Simulation summary

1. DyPdSb (space group P63mc), temperature: 1410, phases: both: r²SCAN crystal-to-liquid enthalpy change ΔH at 1410 K by ab initio MD 86.1 kJ/mol, AIMD relative volume change from crystal to melt at 1410 K 7.1 %, ρ_melt at T = 1410 K from ab initio MD 8.45 g/cm^3, average atomic diffusion coefficient in the melt at 1410 K from ab initio molecular dynamics 0.8 10⁻⁵ cm²/s, N(E_F) (liquid, 1410 K, AIMD) 0.39 per eV and atom, volume of the crystal at 1410 K from ab initio molecular dynamics 23.89 Å³ per atom